Simulation summary

Within DFT-r2SCAN, BaSr2 (No. 166) is found to have a unit-cell volume (hexagonal axes, 9 atoms) of 537.9 Å³.

MgMnS3 (No. 70) was studied in r2SCAN+rVV10, where its volume of the unit cell equals 1486 Å³ and its number of formula units Z equals 16.

Pd2AuSn4 (No. 12) was studied in DFT-PBEsol, where its volume of the unit cell equals 301.4 Å³ and its number of atoms in the cell equals 14.

CuAu-ordered GaAs0.5P0.5 was studied in DFT-HSE06, where its unit cell volume equals 86.44 Å³, its number of atoms in the cell equals 4 and its volume per atom equals 21.61 Å³.

Within DFT-PBE, Co2HfSi2 (I4/mmm) is found to have a unit cell volume of 133.5 Å³ and a number of atoms in the cell of 10.

Within DFT-r2SCAN, Y3Si4 (No. 63) is found to have a volume of the conventional unit cell (Z = 4) of 576.2 Å³.

CuAuSb3 (No. 188) was studied in DFT-r2SCAN, where its volume of the unit cell equals 226.3 Å³ and its number of formula units Z equals 2.

Within DFT-HSE06, CdHg2S2Se (No. 160) is found to have a unit cell volume (hexagonal axes, 18 atoms) of 486.6 Å³.

Within r2SCAN+rVV10, ordered Zr0.5Ti0.5S2 (No. 164) is found to have a conventional cell volume (6 atoms) of 126.5 Å³.

Within DFT-PBE, Mg5ZnGaAl3O12 (No. 8) is found to have a unit cell volume of 482.7 Å³ and a number of formula units Z of 2.

Within PET-OMAD-S (machine-learned potential), Mg2CdZn2Te5 (No. 119) is found to have a volume of the conventional unit cell of 625.9 Å³ and a number of formula units Z of 2.

Within r2SCAN+rVV10, monoclinic MnSb2S4 is found to have a cell volume V (Z = 4) of 656.6 Å³.